Simulation summary

At the r2SCAN+U and HSE06 level, monoclinic BaTi2P4O14 in C2/c shows an ε∞ of 2.86, an ionic contribution to the dielectric constant of 7.02, a refractive index (RI) of 1.69, a Δn of 0.043, a sub-bandgap reflectance of 0.066 and an electronic contribution to the polarizability of 24.9 Å³ per formula unit.
According to HSE06, CaSmCuO3Cl in P4/nmm has an ε∞ of 4.15, a refractive index (RI) of 2.04, a Δn of 0.188, a sub-bandgap reflectance of 0.117 and an electronic contribution to the polarizability of 12.5 Å³ per formula unit.
At the r2SCAN+U and r2SCAN+U+rVV10 level, monoclinic CoAsO4 in C2/m shows an ε∞ of 4.68, an ionic contribution to the dielectric constant of 4.62, a refractive index (RI) of 2.16, a Δn of 0.731, a sub-bandgap reflectance of 0.135 and an electronic contribution to the polarizability of 8.06 Å³ per formula unit.
According to r²SCAN, Hf2TiO6 in Pbcn has an ε∞ of 5.03, a frequency of the lowest-lying optic mode at the zone centre of 63 1/cm, a maximum zone-center phonon frequency with LO-TO splitting of 822 1/cm, a mean polar phonon frequency of 201 1/cm and a minimum principal static dielectric constant εs,min of 23.0.